Calculated properties

r2SCAN+rVV10 run on orthorhombic As1 H2 Li1 O4 (space group Fdd2, #43) finished: unit-cell volume (Z = 8) = 672.0 Å³
r²SCAN run on orthorhombic F1 Nb2 O7 Sb1 (space group Cmmm, #65) finished: unit-cell volume = 264.1 Å³, number of atoms in the cell = 22
MACE-MPA-0 (machine-learned potential) run on monoclinic Ge2 Ru1 Si2 Zr1 (space group C2, #5) finished: unit-cell volume = 187.9 Å³, number of formula units Z = 2, volume per atom = 15.66 Å³
MACE-MPA-0 (machine-learned potential) run on rhombohedral Ge1 Sb3 (space group R-3m, #166) finished: unit-cell volume (hexagonal axes, 24 atoms) = 721.1 Å³
MACE-MPA-0 (machine-learned potential) run on rock-salt LaAs (space group Fm-3m) finished: unit-cell volume (8 atoms) = 238.7 Å³
r²SCAN run on monoclinic AlNbO4 (space group C2/m, #12) finished: unit-cell volume (Z = 4) = 282.1 Å³
HSEsol run on cubic Cu2 Mg1 Sc1 (space group Fm-3m, #225) finished: unit-cell volume = 255.1 Å³, number of atoms in the cell = 16
DFT-LDA run on tetragonal Hf2 Li1 N1 Zr1 (space group P4/mmm, #123) finished: unit-cell volume = 83.29 Å³, number of formula units Z = 1
r²SCAN run on L12-ordered AgCu3 finished: unit-cell volume = 51.75 Å³, number of formula units Z = 1, volume per atom = 12.94 Å³
DFT-LDA run on trigonal Hf1 La1 O6 Sb1 (space group P312, #149) finished: unit-cell volume (9 atoms) = 125.7 Å³, volume per atom = 13.97 Å³
EAM (force field) run on tetragonal Mo8 Ta1 (space group I4/mmm, #139) finished: unit-cell volume = 284.9 Å³, number of formula units Z = 2
r²SCAN run on orthorhombic Au2 Ca2 O3 (space group Cmme, #67) finished: unit-cell volume (Z = 4) = 456.7 Å³, volume per atom = 16.31 Å³